Computed values

Calculations on Ni2PdTa in Pmmn, no. 59 with DFT-PBEsol yield a reflectance at 589 nm of 55.42 %, a refractive index at 589 nm of 4.470, an extinction coefficient at 589 nm of 3.191, a refractive index at 193 nm of 1.399 and an extinction coefficient at 193 nm of 2.330.
Calculations on AlCo4Ti2Zn in P4/mmm, no. 123 with DFT-PBEsol yield a reflectance at 589 nm of 55.86 %, a refractive index at 589 nm of 4.778, an extinction coefficient at 589 nm of 3.148, a refractive index at 193 nm of 1.300 and an extinction coefficient at 193 nm of 1.977.
With DFT-PBEsol, we obtain for MnNbNi2 in I4/mmm, no. 139 a reflectance at 589 nm of 61.73 %, a refractive index at 589 nm of 4.275, an extinction coefficient at 589 nm of 4.105, a refractive index at 193 nm of 0.906 and an extinction coefficient at 193 nm of 2.438.
Calculations on F4O2Rb2Te in I4/m, no. 87 (-2.25% uniaxial strain along [100]) with DFT-r2SCAN yield a reflectance at 589 nm of 4.575 %, a refractive index at 589 nm of 1.544, an extinction coefficient at 589 nm of 0.000 and a refractive index at 193 nm of 1.891.